Formula  Symmetry  Method  Remark  Surface energy γ [J m-2]
(111)-oriented ordered Cs0.25Na1.75S5 surface  Pm  r2SCAN meta-GGA  perhaps lowered by a distortion  0.19
(011)-oriented B4HfSc surface  Immm  DFT (PBEsol)  -  3.06